DFT results

CaBi6O4(PO4)4 [P-1], electrons
functional: HSE06 + SOC
maximum PF/τ at 300 K: 9.7 ×10¹⁰ W/(m K² s)
maximum PF/τ at 600 K: 13 ×10¹⁰ W/(m K² s)
maximum PF/τ at 900 K: 13 ×10¹⁰ W/(m K² s)

CaCd2Sb2 [P-3m1], n-type carriers
functional: HSE06 + SOC
maximum PF/τ at 300 K: 16 ×10¹⁰ W/(m K² s)
maximum PF/τ at 600 K: 42 ×10¹⁰ W/(m K² s)
maximum PF/τ at 900 K: 70 ×10¹⁰ W/(m K² s)

WMoSeS3 [P3m1], free holes
functional: r²SCAN + SOC
remark: The undoped crystal's own electrons and holes change the coefficient by 10 μV/K or more up to 10¹⁹ per cm³ at 900 K, and the second set's often at heavier doping and lower temperature too. Those values hang on the gap, and on giving electrons and holes the same relaxation time. r2SCAN usually makes a gap too narrow. HSE06 gives these bands a gap of 1.08 eV
highest power factor normalised by the relaxation time at 300 K with a Seebeck coefficient of magnitude no less than 100 microvolts per K: 3.1 ×10¹⁰ W/(m K² s)

ordered Ba0.5Ca0.5Te [R-3m], free holes
functional: r²SCAN + SOC
maximum PF/τ at 300 K: 5.1 ×10¹⁰ W/(m K² s)
maximum PF/τ at 600 K: 15 ×10¹⁰ W/(m K² s)
maximum PF/τ at 900 K: 26 ×10¹⁰ W/(m K² s)